- K$_2$PdO$_2$ (Immm): DFT-r2SCAN hole mass (along a) 1.0 m_e, hole mass (along b) 3.8 m_e
- Pb5S2I6 (C2/m): r²SCAN+rVV10 hole mass (along b) 0.57 m_e, hole mass (along [101]) 1.8 m_e, hole mass (at 2° from [10−1]) 3.1 m_e
- LiLa$_2$FeO$_6$ (R$\bar{3}$): r²SCAN+U hole mass (in the ab plane) 4.9 m_e, hole mass (along c) 1.3 m_e
- AgAsSe$_2$ (R$\bar{3}$m): DFT-r2SCAN hole mass (in the ab plane) 0.21 m_e, hole mass (along c) 0.31 m_e
- Se (C222$_1$): r²SCAN+rVV10 hole mass (along c) 0.90 m_e, hole mass (along a) 0.94 m_e, hole mass (along b) 1.2 m_e [experimental value: Se (trigonal, P3121): hole mass 1.4 m_e (density-of-states)]
- Ba$_6$Ti$_2$Nb$_{10}$Si$_8$O$_{51}$ (P1): DFT-r2SCAN hole mass (at 2° from [01−1]) 3.8 m_e, hole mass (at 3° from the normal to the bc plane) 9.2 m_e
- PuO(CO$_3$) (P6$_3$/mmc): DFT-r2SCAN hole mass (in the ab plane) 4.3 m_e, hole mass (along c) 8.3 m_e
- RbTl$_2$V$_3$F$_{12}$ (R$\bar{3}$m): r²SCAN+U hole mass (in the ab plane) 4.2 m_e
- Na$_2$CaZrO$_4$ (P2/m): DFT-r2SCAN hole mass (along b) 0.82 m_e, hole mass (along a) 1.8 m_e, hole mass (normal to the ab plane) 30 m_e
- SrBi$_2$Te$_4$ (R$\bar{3}$m): r²SCAN+rVV10 hole mass (in the ab plane) 0.47 m_e, hole mass (along c) 4.8 m_e
- K$_2$Bi$_2$SnSe$_6$ (P$\bar{3}$1m): r²SCAN+rVV10 hole mass (in the ab plane) 0.47 m_e, hole mass (along c) 14 m_e
- NaCaVO$_4$ (Cmcm): DFT-r2SCAN hole mass (along a) 1.9 m_e, hole mass (along b) 4.7 m_e, hole mass (along c) 8.3 m_e
- Na$_3$OsO$_5$ (P3$_1$21): DFT-r2SCAN hole mass (in the ab plane) 32 m_e
- Rb$_2$HgBr$_3$Cl (Immm): r²SCAN+rVV10 hole mass (along b) 0.29 m_e, hole mass (along a) 0.56 m_e
- C$_{15}$H$_{11}$NO$_2$ (P2$_1$): r²SCAN+rVV10 hole mass (along b) 8.8 m_e, hole mass (along a) 32 m_e
- K2Np(PO4)2 (P-3): DFT-r2SCAN hole mass (in the ab plane) 29 m_e
- Ag2CuPdBr6 (P1): r²SCAN+rVV10 hole mass (at 7° from [1−11]) 2.1 m_e, hole mass (at 18° from [1−1−1]) 5.9 m_e, hole mass (at 27° from a) 10 m_e
- Ba2TiTaS6 (R-3m): DFT-r2SCAN hole mass (in the ab plane) 1.1 m_e, hole mass (along c) 7.1 m_e
- CsLa$_2$CuTeS$_3$ (Cmcm): r²SCAN+rVV10 hole mass (along a) 2.0 m_e, hole mass (along c) 3.1 m_e, hole mass (along b) 17 m_e
- Na$_6$InF$_{12}$ (R$\bar{3}$): DFT-r2SCAN hole mass (in the ab plane) 7.1 m_e, hole mass (along c) 12 m_e
- RbNaAsS$_3$ (C2/m): r²SCAN+rVV10 hole mass (along c) 0.82 m_e, hole mass (along b) 12 m_e, hole mass (normal to the bc plane) 27 m_e
- Na2ScInS4 (P2/m): DFT-r2SCAN hole mass (along b) 0.40 m_e, hole mass (at 6° from a) 3.4 m_e, hole mass (at 6° from the normal to the ab plane) 5.7 m_e
- Cs$_3$Li$_2$PuCl$_9$ (P$\bar{3}$m1): r²SCAN+rVV10 hole mass (in the ab plane) 1.9 m_e
- RbTl$_2$MoBr$_8$ (P2/m): r²SCAN+U+rVV10 hole mass (at 4° from c) 0.68 m_e, hole mass (along b) 0.95 m_e, hole mass (at 4° from the normal to the bc plane) 3.6 m_e